With PET-MAD-S 1.6 (machine-learned potential), we obtain for W₄Si₃C in Fmm2 a volume of the conventional unit cell (32 atoms) of 443.4 Å³.